Calculated properties

Rh3Sn (P6_3/mmc)
functional: PBEsol+DMFT
coefficient of the T-linear term in the electronic heat capacity: 9.448 mJ/(mol K²)

YNiIn5 (P4/mmm)
functional: r2SCAN
hull distance: 2 meV per atom
E_coh: 3.35 eV/atom
N(E_F): 0.43 per eV per atom
γ_bare: 7.21 mJ/(mol K²)
mass density: 7.68 g/cm^3

ScFeSi (I4/mmm)
functional: r2SCAN
hull distance: 39 meV per atom
E_coh: 5.02 eV/atom
N(E_F): 0.62 per eV per atom
γ_bare: 4.41 mJ/(mol K²)
mass density: 4.51 g/cm^3

Cu(SCN)2 (P-1)
functional: r²SCAN+rVV10
phonon contribution to the entropy (T = 50 K): 21.7 J/(mol K)
phonon contribution to the entropy (T = 100 K): 58.1 J/(mol K)
phonon contribution to the entropy (T = 200 K): 121.1 J/(mol K)
phonon contribution to the entropy (T = 298 K): 168.7 J/(mol K)
phonon contribution to the entropy (T = 600 K): 267.4 J/(mol K)
phonon contribution to the entropy (T = 1000 K): 347.2 J/(mol K)

V7Ni (I4/mmm)
functional: r2SCAN
hull distance: 22 meV per atom
E_coh: 4.73 eV/atom
N(E_F): 0.85 per eV per atom
γ_bare: 16.08 mJ/(mol K²)
mass density: 6.72 g/cm^3

CuMnCr4S8 (F-43m)
functional: r2SCAN
heat capacity C_v at 50 K: 49 J/(mol K)
heat capacity C_v at 100 K: 154 J/(mol K)
heat capacity C_v at 200 K: 270 J/(mol K)
heat capacity C_v at 298 K: 309 J/(mol K)
heat capacity C_v at 600 K: 339 J/(mol K)
heat capacity C_v at 1000 K: 346 J/(mol K)

Fe3Ni3Zn2C2 (Fmmm)
functional: PBEsol+DMFT
coefficient of the T-linear term in the electronic heat capacity: 116.7 mJ/(mol K²)

NiGe(BO3)2 (R-3)
functional: harmonic phonons (r²SCAN, with PBEsol+U's Born charges)
upper edge divided by lower edge of the lowest-frequency gap in the r2SCAN phonon spectrum (set to 1 without a gap): 1.27
zero-point energy (r2SCAN): 105.9 meV per atom
S_vib(298 K, r2SCAN): 118 J/(mol K)
harmonic vibrational heat capacity at 298 K calculated with r2SCAN: 148 J/(mol K)

NiPtCuAl3 (Pmm2)
functional: PBEsol+DMFT
coefficient of the T-linear term in the electronic heat capacity: 8.652 mJ/(mol K²)

MgTe (Fm-3m)
functional: r²SCAN+rVV10
heat capacity C_v at 50 K: 20.2 J/(mol K)
heat capacity C_v at 100 K: 36.6 J/(mol K)
heat capacity C_v at 200 K: 45.8 J/(mol K)
heat capacity C_v at 298 K: 48.0 J/(mol K)
heat capacity C_v at 600 K: 49.4 J/(mol K)
heat capacity C_v at 1000 K: 49.8 J/(mol K)

FeRu6Ga5 (Cmmm)
functional: r2SCAN
hull distance: 1 meV per atom
E_coh: 5.02 eV/atom
N(E_F): 0.79 per eV per atom
γ_bare: 22.4 mJ/(mol K²)
mass density: 10.46 g/cm^3

Ra2PdAmO6 (Fm-3m)
functional: r2SCAN
hull distance: 19 meV per atom
E_coh: 4.93 eV/atom
N(E_F): 0.32 per eV per atom
γ_bare: 7.6 mJ/(mol K²)
mass density: 9.85 g/cm^3
SOC-corrected formation energy: -2.348 eV/atom

RhAl (R-3m)
functional: r2SCAN
direction-averaged CLTE at 300 K: 8.324 ppm/°C
Grüneisen parameter at 300 K: 1.926
C_p at 300 K: 45.28 J/(mol K)
S(298.15 K): 49.82 J/(mol K)

SnMoS4 (I41md)
functional: PBEsol+DMFT
coefficient of the T-linear term in the electronic heat capacity: 17.658 mJ/(mol K²)

SrRh6SiP3 (P-6m2)
functional: r2SCAN
hull distance: 38 meV per atom
E_coh: 5.39 eV/atom
N(E_F): 0.44 per eV per atom
γ_bare: 11.4 mJ/(mol K²)
mass density: 8.62 g/cm^3

orthorhombic Sc2Mo3O12
functional: r2SCAN
heat capacity C_v at 50 K: 70 J/(mol K)
heat capacity C_v at 100 K: 155 J/(mol K)
heat capacity C_v at 200 K: 260 J/(mol K)
heat capacity C_v at 298 K: 314 J/(mol K)
heat capacity C_v at 600 K: 384 J/(mol K)
heat capacity C_v at 1000 K: 408 J/(mol K)